CaF2 (Fm-3m) was studied in r2SCAN meta-GGA, where its phonon contribution to the entropy (T = 50 K) equals 2.4 J/(mol K), its phonon contribution to the entropy (T = 100 K) equals 13.5 J/(mol K), its phonon contribution to the entropy (T = 200 K) equals 43.5 J/(mol K), its phonon contribution to the entropy (T = 298 K) equals 67.8 J/(mol K), its phonon contribution to the entropy (T = 600 K) equals 116.4 J/(mol K) and its phonon contribution to the entropy (T = 1000 K) equals 153.9 J/(mol K). In experiments on it, the standard entropy is 68.87 J/(mol K).

NaClO4·H2O (C2/c) was studied in r2SCAN meta-GGA, where its phonon contribution to the entropy (T = 50 K) equals 27.9 J/(mol K), its phonon contribution to the entropy (T = 100 K) equals 68.4 J/(mol K), its phonon contribution to the entropy (T = 200 K) equals 133.2 J/(mol K), its phonon contribution to the entropy (T = 298 K) equals 182.7 J/(mol K), its phonon contribution to the entropy (T = 600 K) equals 294.3 J/(mol K) and its phonon contribution to the entropy (T = 1000 K) equals 390.6 J/(mol K). As measured, it has a standard entropy of 191 J/(mol K) for NaClO4(H2O) (298 K).

ordered Ba0.25Sr0.75Te (Pm-3m) was studied in r²SCAN+rVV10, where its phonon contribution to the entropy (T = 50 K) equals 17.0 J/(mol K), its phonon contribution to the entropy (T = 100 K) equals 42.4 J/(mol K), its phonon contribution to the entropy (T = 200 K) equals 74.2 J/(mol K), its phonon contribution to the entropy (T = 298 K) equals 93.6 J/(mol K), its phonon contribution to the entropy (T = 600 K) equals 128.2 J/(mol K) and its phonon contribution to the entropy (T = 1000 K) equals 153.6 J/(mol K).

MgGaRhO4 (P4122) was studied in r2SCAN meta-GGA, where its phonon contribution to the entropy (T = 50 K) equals 3.5 J/(mol K), its phonon contribution to the entropy (T = 100 K) equals 18.9 J/(mol K), its phonon contribution to the entropy (T = 200 K) equals 63.0 J/(mol K), its phonon contribution to the entropy (T = 298 K) equals 107.8 J/(mol K), its phonon contribution to the entropy (T = 600 K) equals 210.0 J/(mol K) and its phonon contribution to the entropy (T = 1000 K) equals 294.7 J/(mol K).